First-principles data

ZrSn2S4Se2 (space group C2/m) | r2SCAN+D3(BJ) | conventional cell volume (18 atoms): 433.1 Å³
HfTaSi (space group P4/mbm) | r2SCAN | unit-cell volume (Z = 4): 205.4 Å³
TaAsSe (space group P4/nmm, no. 129) | mBEEF | unit-cell volume: 108.6 Å³ | number of formula units Z: 2
Ga3AlO6 (space group R3, no. 146) | r2SCAN | unit cell volume (hexagonal axes): 281.4 Å³ | number of formula units Z: 3
HgCuAl2O4 (space group P-6m2, no. 187) | SevenNet-l3i5 (machine-learned potential) | cell volume (Z = 1): 92.92 Å³
Cr2GaB (space group P63/mmc) | PBEsol | unit cell volume (Z = 2): 88.83 Å³
CsRbSn2I6 (space group Fm-3m, no. 225) | HSEsol | volume of the unit cell: 1865 Å³ | number of formula units Z: 4
Na2MnGe2Se6 (space group I4/mcm, no. 140) | r2SCAN+D3 (remark: D3 may have made this false) | conventional cell volume (44 atoms): 1133 Å³ | volume per atom: 25.74 Å³